Calculations on orthorhombic ScGa4N5 (Pmn21, no. 31) with r²SCAN yield a unit cell volume of 914.4 Å³ and a number of formula units Z of 8.